Computed values

crystal & symmetry & case & theory & remark & result \\
\hline
YZrSb2 & R-3m & - & r2SCAN+rVV10 & - & bulk modulus 82 GPa \\
Ag$_2$SiO$_3$ & P2$_1$2$_1$2$_1$ & - & r²SCAN & - & bulk modulus 98 GPa \\
Ag3SnTe4 & Pmn21 & - & r2SCAN+rVV10 & - & nearest neighbours (Ag–Te) 2.73 Å; nearest neighbours (Sn–Te) 2.78 Å \\
Cs$_2$GeCl$_6$ & Fm-3m & substitutional aluminum impurity at the germanium site & HSE06 & further charges may be stable & transition level above valence band (+1/-1) 1.21 eV; transition level below conduction band (+1/-1) 2.25 eV \\
Ba2Pt6SnSi & C2/m & - & r²SCAN & - & plasma frequency 3.25 eV; rms Fermi velocity 6.01 ×10⁵ m/s; resistivity times mean free path 29.3 ×10⁻¹⁶ Ω m²; lowest plasma frequency 2.78 eV; highest plasma frequency 3.64 eV; resistivity times mean free path along best axis 24.1 ×10⁻¹⁶ Ω m² \\
NiC$_2$N$_4$H$_2$ & Pnnm & - & r²SCAN & - & elastic constant (C44) 12.0 GPa; elastic constant (C55) 3.6 GPa; elastic constant (C66) 61.6 GPa \\
Pd2BiTe & Pbcm & - & r²SCAN & - & interband ε2 (3 eV) 8.2; interband ε2 (5 eV) 6.0 \\
Co$_3$B$_2$O$_6$(001) & Pnnm & top layer Co, then 2 O & r2SCAN+U & - & calculated gap at face 2.71 eV \\